compound & space group & system & theory & remark & result \\
\hline
monolayer HfS2 on Hf(0001) & - & - & r2SCAN+rVV10 & the sheet didn't stay whole & unrelaxed work of separation 2.804 J/m²; spacing 1.985 Å; work function of the contact 4.547 eV; change of vacuum level on adding the sheet 0.410 eV \\
K₃Dy₂YO₆ & No. 12 & - & DFT-r2SCAN & - & electron mass (at 2° from the normal to the ab plane) 0.67 m_e; electron mass (across that direction) 0.68 m_e \\
Ag₃Au₈In & No. 10 & - & DFT-r2SCAN & - & resistivity times mean free path along worst axis 12.2 ×10⁻¹⁶ Ω m² \\
CaNi₂Si₂ (001) surface & No. 139 & top layer half a plane of Ca, then Si & DFT-r2SCAN & - & tensile surface stress averaged over directions 0.1 N/m \\
rubidium iodate (RbIO₃) & No. 160 & - & r2SCAN with spin–orbit coupling & - & valence spin splitting 60 meV; valence spin splitting coefficient α 0.40 eV Å; conduction spin splitting 84 meV; conduction spin splitting coefficient α 0.80 eV Å \\
Sr3Pd3Zn & C2/m & - & DFT-r2SCAN & - & states at the Fermi level per eV per atom of its element (Sr 4d) 0.35; states at the Fermi level per eV per atom of its element (Pd 4d) 0.094; states at the Fermi level per eV per atom of its element (Zn 3d) 0.005 \\
Li2CoW2O8 & P-1 & - & DFT-HSE06 & - & electronic permittivity 4.21; refractive index 2.05; birefringence 0.113; reflectance below the gap 0.119; electronic polarisability 16.8 Å³ per formula unit \\
P63/mmc Ru(10-11) on Cm ScAl3N4(010) [wurtzite (11-20)] & - & - & r2SCAN+rVV10 & - & shortest distance across 2.11 Å; interface dipole 1.53 eV \\